Simulation summary

Q: What does DFT-HSE06 give for RuGaGe in F-43m?
A: The conventional cell volume is 198.8 Å³ and the number of formula units Z is 4.

Q: What does DFT-r2SCAN give for SrAuSb in Amm2, orthorhombic?
A: The conventional cell volume (Z = 2) is 172.0 Å³ and the volume per atom is 28.67 Å³.